Computed values

crystal  space group  functional  unit cell volume (20 atoms) [Å³]
Hg4Mg5ZnS4Te6  Pm  SevenNet-l3i5+D3(BJ) (machine-learned potential)  584.3